Simulation summary

compound & space group & method & result \\
\hline
Co7RhNi2 & P3m1 & SevenNet-l3i5 (machine-learned potential) & volume of the unit cell 113.2 Å³; number of formula units Z 1 \\
Al6Cu3Pt & P3m1 & r²SCAN & volume of the unit cell (10 atoms) 149.8 Å³; volume per atom 14.97 Å³ \\
Rh4CsGeSiAs & P4/mmm & r²SCAN & volume of the unit cell 329.3 Å³; number of atoms in the cell 16 \\
Ba2Zr3RuF20 & P1 & r²SCAN & volume of the unit cell 397.3 Å³; number of atoms in the cell 26 \\